Simulation summary

Crystal & Space group & System & Functional & Remark & Highest power factor normalised by the relaxation time at 600 K [×10¹⁰ W/(m K² s)] & Highest power factor normalised by the relaxation time at 900 K [×10¹⁰ W/(m K² s)] \\
\hline
InGa5As4 & R3m & electrons & r²SCAN + SOC & The undoped crystal's own electrons and holes change the coefficient by 10 μV/K or more up to 10²¹ per cm³ at 300 K, up to 10²¹ at 600 K and up to 10²¹ at 900 K, and the second set's often at heavier doping and lower temperature too. Those values hang on the overlap, and on giving electrons and holes the same relaxation time. r2SCAN can close a real gap. HSE06 gives these bands no gap & 0.82 & 1.5 \\